Calculated properties

Q: What does r²SCAN+rVV10 give for CsAuBr2 (space group C2/c)?
A: The conventional cell volume (Z = 4) is 581.4 Å³.

Task: estimate the HSE06+D3 result for rhombohedral CIN (space group R3m).
Answer: conventional cell volume (hexagonal axes, Z = 3) 253.6 Å³

Q: What does r²SCAN+D3(BJ) give for monoclinic HfNbSe4 (space group P2/m)?
A: The conventional cell volume (6 atoms) is 140.1 Å³.

Q: What does PET-OMAD-S (machine-learned potential) give for Zn2ZrTi (space group P4mm)?
A: The conventional cell volume is 66.29 Å³ and the number of formula units Z is 1.

Task: estimate the PBEsol result for orthorhombic SbSnTi (space group Fddd).
Answer: conventional cell volume 1015 Å³ and number of atoms in the cell 48

Q: What does PET-OMat-S (machine-learned potential) give for cubic Ag2Pb (space group Fm-3m)?
A: The conventional cell volume is 306.4 Å³ and the number of atoms in the cell is 12.

Q: What does r2SCAN give for monoclinic Al3MoSiV (space group C2)?
A: The conventional cell volume (Z = 2) is 175.2 Å³.

Task: estimate the r²SCAN+rVV10 result for Hg7Cd24SnSe32 (space group P-43m).
Answer: conventional cell volume (Z = 1) 1843 Å³

Q: What does PBEsol give for CrTaF6 (space group I4/mmm)?
A: The conventional cell volume is 278.9 Å³ and the number of atoms in the cell is 16.

Task: estimate the EAM (force field) result for tetragonal Mo5W2 (space group I4/mmm).
Answer: conventional cell volume (Z = 2) 220.8 Å³ and volume per atom 15.77 Å³

Task: estimate the r²SCAN0 result for orthorhombic BaO5Si2 (space group Pnma).
Answer: conventional cell volume (Z = 4) 478.4 Å³

Q: What does PBE give for hexagonal MoP (space group P-6m2)?
A: The conventional cell volume (Z = 1) is 29.11 Å³ and the volume per atom is 14.56 Å³.